According to r2SCAN+rVV10, tetragonal Cu4LaGeP2 (P4/nmm) has a conventional cell volume of 249.1 Å³ and a number of formula units Z of 2. At the PBEsol+D3(BJ) level, NaLiS2 (P3m1) shows a conventional cell volume of 288.5 Å³ and a number of formula units Z of 4. According to rigid-ion Morse (force field), Al2GeSiO7 (Cm) has a conventional cell volume (Z = 2) of 226.4 Å³. At the PET-OMat-S (machine-learned potential) level, orthorhombic CoTiGe (Pnma) shows a conventional cell volume of 166.6 Å³ and a number of atoms in the cell of 12. According to DFT (r2SCAN), cubic CuK2SbCl6 (Fm-3m) has a conventional cell volume (Z = 4) of 1069 Å³. At the DFT (r2SCAN) level, V3MnGa2C2 (P-6m2) shows a conventional cell volume (Z = 2) of 188.1 Å³. According to DFT (r2SCAN), V2RhCoGe2 (Pmn21) has a conventional cell volume of 161.2 Å³, a number of atoms in the cell of 12 and a volume per atom of 13.44 Å³. At the rVV10 level, Zr2S3Se (Pm) shows a conventional cell volume of 142.2 Å³ and a number of atoms in the cell of 6. According to optB88-vdW, 2H-WSSe has a conventional cell volume (6 atoms) of 119.1 Å³. At the DFT (r2SCAN) level, orthorhombic calcium metatantalate (Pbcn) shows a conventional cell volume of 454.3 Å³ and a number of atoms in the cell of 36. According to PET-OMat-S (machine-learned potential), tetragonal Pd2MnTa (I4/mmm) (remark: not the ground state) has a conventional cell volume of 120.8 Å³ and a number of formula units Z of 2. According to DFT-PBEsol, beta-plumbic oxide has a conventional cell volume of 85.28 Å³ and a number of atoms in the cell of 6. At the DFT (r2SCAN) level, tetragonal silicon(IV) selenide (I-4) shows a conventional cell volume (42 atoms) of 1903 Å³ and a volume per atom of 45.31 Å³. At the DFT-PBEsol level, rhombohedral Zr3N2 (R-3c) shows a conventional cell volume (hexagonal axes) of 423.6 Å³, a number of atoms in the cell of 30 and a volume per atom of 14.12 Å³. According to rSCAN, monoclinic ordered BeSiAs0.5P1.5 (Pm) has a conventional cell volume of 137.3 Å³, a number of atoms in the cell of 8 and a volume per atom of 17.17 Å³. According to r2SCAN+rVV10, Ca2BeF6 (C2) has a conventional cell volume (18 atoms) of 217.6 Å³ and a volume per atom of 12.09 Å³.